DFT results

Q: What does r2SCAN+rVV10 with HSE06 band edges give for a CrSBr(001)/SnS2(0001) heterostructure?
A: The valence-band offset (film minus the substrate) is 0.36 eV and the conduction-band offset (film minus the substrate) is -0.19 eV.

Task: estimate the r2SCAN+rVV10 result for TlSnBrF2 (P21/m).
Answer: principal component of the electric field gradient at the thallium site -5.69 ×10²¹ V/m², (Vxx − Vyy)/Vzz at the Tl site 0.03, principal component of the electric field gradient at the tin site -25.1 ×10²¹ V/m², (Vxx − Vyy)/Vzz at the Sn site 0.21, principal component of the electric field gradient at the bromine site 5.45 ×10²¹ V/m² and (Vxx − Vyy)/Vzz at the Br site 0.12

Task: estimate the r2SCAN+rVV10 result for YB4(100) on CaZn2As2(0001).
Answer: shortest distance across the interface 2.04 Å and dipole-induced potential shift at the interface 0.19 eV

Q: What does r2SCAN with HSE06 band edges give for substitutional N on the O site in double perovskite Sr2InTaO6 (site 4e at 0.26 0.71 0.04, in the growth that favours it most)?
A: The formation energy ΔEf with the Fermi level at the center of the bandgap is 1.98 eV.